DFT results

calcium hydroxybromide [C2/m] by r²SCAN+rVV10 → volume per atom 18 Å3/atom
GaGeO3 [P-31m] by r²SCAN → r2SCAN high-frequency relative permittivity 3.68
ZrNiRhPd [Pmmm] by r²SCAN → volume per atom 15 Å3/atom
LaYAgZn [P4mm] by r²SCAN → saturation magnetization 0.021 T, spin polarisation P(E_F) -10 %
SrZnW2O8 [I-4] by r²SCAN → lowest zone-center optical phonon frequency (negative if imaginary) -87.19 cm⁻¹, ⟨ε_∞⟩ 4.000, zero-frequency electronic refractive index (directional average) 2.000, optical birefringence (extraordinary minus ordinary) 0.001
tetraboron carbide [Cm], H dopant on a C site, at (0.57, 0, 0.92), Wyckoff 2a by DD-RSH-CAM → emission bandwidth at 300 K for electron capture by a center of charge 0 0.56 eV
SiNH6F [R3m], at 0.5 GPa by HSE06+BSE → median optical excitation energy 8.674 eV
LaNi2SnSb [P4/nmm] by r²SCAN → Sb 5p electron count per atom (filled states) 3.4, antimony 5p band centre (filled states only, Fermi level at zero) -3.90 eV